Calculated properties

Calculations on monoclinic Ba12Ir2Au5 (space group Pm, no. 6) with DFT-r2SCAN yield a volume of the unit cell of 705.9 Å³ and a number of formula units Z of 1.
With DFT-PBEsol, we obtain for tetragonal Al5P3As2 (space group I-4m2, no. 119) a conventional cell volume of 427.6 Å³ and a number of formula units Z of 2.
Calculations on orthorhombic BaMg2O3 (space group Immm, no. 71) with r2SCAN+D3(BJ) yield a unit-cell volume of 156.6 Å³, a number of atoms in the cell of 12 and a volume per atom of 13.05 Å³.
With DFT-PBEsol, we obtain for hexagonal Cr4AlSnC2 (space group P-6m2, no. 187) a volume of the unit cell (Z = 1) of 92.93 Å³ and a volume per atom of 11.62 Å³.
With DFT-r2SCAN, we obtain for monoclinic BiPdO2 (space group P21/m, no. 11) a volume of the unit cell (8 atoms) of 128.7 Å³.
Calculations on MgPb3SnTe5 (space group R3m) with DFT-PBEsol yield a unit cell volume (hexagonal axes) of 943.6 Å³, a number of atoms in the cell of 30 and a volume per atom of 31.45 Å³.
Calculations on tetragonal lanthanum copper oxyselenide (space group P4/nmm, no. 129) with DFT-PBEsol yield a cell volume V (8 atoms) of 139.4 Å³.
Calculations on hexagonal NaLiTe (space group P-62m, no. 189) with MACE-MPA-0 (machine-learned potential) yield a unit cell volume (Z = 3) of 224.1 Å³.
Calculations on monoclinic In4NSbPAs (space group Cm, no. 8) with DFT-PBEsol yield a volume of the conventional unit cell of 399.8 Å³, a number of formula units Z of 2 and a volume per atom of 24.99 Å³.
Calculations on rhombohedral InGa3Sb4 (space group R3m, no. 160) with DFT-r2SCAN yield a conventional cell volume (hexagonal axes) of 730.1 Å³, a number of atoms in the cell of 24 and a volume per atom of 30.42 Å³.
Calculations on tetragonal AsNbS4 (space group I-4, no. 82) with PBE+D3(BJ) yield a volume of the conventional unit cell (Z = 2) of 298.3 Å³ and a volume per atom of 24.86 Å³.
With DFT-r2SCAN, we obtain for triclinic VSi23O48 (space group P1, no. 1) a cell volume (Z = 1) of 1697 Å³.
Calculations on MgCd3S4 (space group I-42m) with DFT-r2SCAN yield a conventional cell volume of 394.4 Å³ and a number of formula units Z of 2.
With DFT-PBE, we obtain for cubic LiZn (space group Fd-3m, no. 227) a unit cell volume of 234.4 Å³, a number of formula units Z of 8 and a volume per atom of 14.65 Å³.
With MACE-MPA-0 (machine-learned potential), we obtain for monoclinic Y2Sc2AlInAs6 (space group P2/m, no. 10) a unit cell volume of 268.8 Å³ and a number of atoms in the cell of 12.
With DFT-r2SCAN, we obtain for orthorhombic Y4Ni3Sn (space group Pmm2, no. 25) a unit-cell volume of 176.6 Å³, a number of atoms in the cell of 8 and a volume per atom of 22.08 Å³.
Calculations on tetragonal Mg2HgIn (space group I4/mmm, no. 139) with DFT-r2SCAN yield a unit-cell volume (8 atoms) of 172.9 Å³.
With DFT-PBEsol, we obtain for monoclinic CoCrRhSe4 (space group Cm, no. 8) a volume of the unit cell (14 atoms) of 233.2 Å³.
Calculations on B1 indium monophosphide with DFT-PBEsol yield a unit-cell volume of 162.6 Å³, a number of atoms in the cell of 8 and a volume per atom of 20.32 Å³.
Calculations on MgCdGe2P4 (space group I-4) with PET-OMat-S (machine-learned potential) yield a unit-cell volume (16 atoms) of 364.8 Å³.
With DFT-r2SCAN, we obtain for monoclinic LiMo2Ni7 (space group C2/m, no. 12) a cell volume of 463.2 Å³ and a number of formula units Z of 4.
With DFT (LDA), we obtain for monoclinic Mg2Cd4S2TeSe3 (space group C2, no. 5) a volume of the conventional unit cell of 510.6 Å³, a number of atoms in the cell of 24 and a volume per atom of 21.28 Å³.
With DFT-HSE06, we obtain for Ga3B4P7 (space group I-4m2) a cell volume V of 420.0 Å³, a number of formula units Z of 2 and a volume per atom of 15.00 Å³.
With r2SCAN+rVV10, we obtain for orthorhombic BiAl3Te3 (space group C2221, no. 20) a unit-cell volume (Z = 4) of 891.5 Å³.
Calculations on rhombohedral KOsCl6 (space group R-3, no. 148) with r2SCAN+rVV10 yield a unit cell volume (hexagonal axes) of 598.3 Å³ and a number of formula units Z of 3.
With r2SCAN+U, we obtain for tetragonal Sr2MnSbO6 (space group I4/m, no. 87) a unit-cell volume of 249.8 Å³, a number of formula units Z of 2 and a volume per atom of 12.49 Å³.
With DFT-PBEsol, we obtain for Cr2NbWN4 (space group P3m1) a unit cell volume (8 atoms) of 87.58 Å³ and a volume per atom of 10.95 Å³.
With DFT-r2SCAN, we obtain for tetragonal CsLi2TaS4 (space group I-42m, no. 121) a unit cell volume of 423.4 Å³, a number of formula units Z of 2 and a volume per atom of 26.46 Å³.
With PET-OMat-S+D3(BJ) (machine-learned potential), we obtain for monoclinic Bi2SSe2 (space group C2/m, no. 12) a unit cell volume (Z = 2) of 272.9 Å³ and a volume per atom of 27.29 Å³.
Calculations on orthorhombic aluminium orthophosphate (space group Pnma, no. 62) with DFT-r2SCAN yield a conventional cell volume of 236.2 Å³ and a number of formula units Z of 4.
Calculations on hexagonal Nb2InB (space group P63/mmc, no. 194) with DFT-r2SCAN yield a cell volume V of 132.2 Å³ and a number of formula units Z of 2.
Calculations on LaVO4 (space group P21/c) with DFT-r2SCAN yield a volume of the unit cell (Z = 4) of 334.3 Å³.